Simulation summary

Calculations on Ba2YGaTe5 (P-1, No. 2) with r²SCAN yield a volume of the unit cell of 653.8 Å³ and a number of formula units Z of 2.
Calculations on LaPbAlTiO6 (I-4m2, No. 119) with r²SCAN yield a volume of the unit cell (20 atoms) of 230.3 Å³ and a volume per atom of 11.51 Å³.
With rev-vdW-DF2, we obtain for Ca4SO3Cl4 (C2, No. 5) a volume of the conventional unit cell (24 atoms) of 505.4 Å³.
Calculations on Ti2In3 (P4/m, No. 83) with r²SCAN yield a unit-cell volume (10 atoms) of 197.4 Å³.
With PET-OMat-S (machine-learned potential), we obtain for CoPt2Ni (R3m, No. 160) a volume of the unit cell (hexagonal axes, 12 atoms) of 162.7 Å³.
Calculations on SrRhCu (C2/m) with r²SCAN yield a unit-cell volume (12 atoms) of 256.7 Å³.
Calculations on SrZnAg (P-6m2, No. 187) with PET-OMat-S (machine-learned potential) yield a cell volume of 79.67 Å³, a number of formula units Z of 1 and a volume per atom of 26.56 Å³.
Calculations on B3NAsSb (P3m1, No. 156) with PET-MAD-S 1.6 (machine-learned potential) yield a volume of the conventional unit cell (Z = 2) of 152.2 Å³.
With HISS, we obtain for Co4RhNiAl6 (Imm2, No. 44) (remark: doubtful) a volume of the conventional unit cell of 293.8 Å³ and a number of atoms in the cell of 24.
Calculations on Li2ZrO3 (Cmmm, No. 65) with r²SCAN yield a volume of the conventional unit cell of 128.9 Å³ and a number of formula units Z of 2.
With r²SCAN, we obtain for Al2Ge2O7 (P21/c, No. 14) a volume of the unit cell of 493.7 Å³, a number of atoms in the cell of 44 and a volume per atom of 11.22 Å³.
Calculations on sulphotsumoite (Bi3Te2S) with vdW-DF-cx yield a unit-cell volume of 376.7 Å³ and a number of formula units Z of 2.
Calculations on simple cubic Bi with rSCAN yield a cell volume (1 atom) of 34.77 Å³.
With GGA-PBEsol, we obtain for Tl2MnSnTe4 (I-42m, No. 121) a volume of the conventional unit cell of 486.0 Å³ and a number of formula units Z of 2.
Calculations on Sr3IrO5 (P-1) with r²SCAN yield a cell volume V (Z = 6) of 793.3 Å³ and a volume per atom of 14.69 Å³.
With optB86b-vdW, we obtain for Hg3In2Se6 (P31m) a volume of the unit cell (11 atoms) of 324.4 Å³ and a volume per atom of 29.49 Å³.
With AM05, we obtain for Ba2Ca2P2O (I4/mmm) a cell volume (14 atoms) of 351.6 Å³.
Calculations on Bi2O2(TeO3) (Aem2, No. 39) with r²SCAN yield a unit-cell volume (Z = 8) of 1072 Å³ and a volume per atom of 16.75 Å³.
Calculations on KH2I (P21/m, No. 11) with SCAN+rVV10 yield a unit cell volume (Z = 2) of 221.3 Å³.
With GGA-PBEsol, we obtain for MnGeN2 (P63/mmc, No. 194) a unit cell volume of 83.20 Å³ and a number of formula units Z of 2.
With r2SCAN-L, we obtain for Hf2CuIn (P4/mmm, No. 123) a conventional cell volume of 76.07 Å³, a number of atoms in the cell of 4 and a volume per atom of 19.02 Å³.
Calculations on Sr3Ga2Ge2 (Immm, No. 71) with r²SCAN yield a cell volume V (14 atoms) of 384.3 Å³ and a volume per atom of 27.45 Å³.
With r²SCAN, we obtain for monoclinic Na2CO3 a unit-cell volume of 268.0 Å³, a number of formula units Z of 4 and a volume per atom of 11.17 Å³.
Calculations on CoWO3(SeO4) (P21) with r2SCAN+U+rVV10 yield a volume of the conventional unit cell (80 atoms) of 1030 Å³.
Calculations on Nb6AlPb (Pm-3, No. 200) with r2SCAN+SOC yield a volume of the unit cell (8 atoms) of 146.2 Å³.
Calculations on AgAlTe2 (P-3m1, No. 164) with GGA-PBE yield a cell volume of 101.5 Å³, a number of formula units Z of 1 and a volume per atom of 25.39 Å³.
With r²SCAN, we obtain for fcc Pb a volume of the conventional unit cell (4 atoms) of 123.7 Å³.
Calculations on Ba2SrSnO (P4/mmm, No. 123) with GGA-PBEsol yield a unit-cell volume (Z = 1) of 148.9 Å³.
With r²SCAN, we obtain for PdZn3N (Pm-3m, No. 221) a unit-cell volume (Z = 1) of 66.20 Å³.
With SevenNet-l3i5 (machine-learned potential), we obtain for Mg6Sn2O (P-3m1, No. 164) a cell volume V of 170.9 Å³ and a number of atoms in the cell of 9.
Calculations on WMo3 (P4/mmm, No. 123) with r²SCAN yield a unit cell volume of 62.83 Å³, a number of formula units Z of 1 and a volume per atom of 15.71 Å³.
With PET-OMat-S (machine-learned potential), we obtain for FeIr2Ga3 (P4/mmm, No. 123) a conventional cell volume of 81.02 Å³ and a number of atoms in the cell of 6.